Computed values

formula  symmetry  method  unit cell volume [Å³]  number of atoms in the cell
LaNbS4  I41/a  SevenNet-0 (machine-learned potential)  594.1  24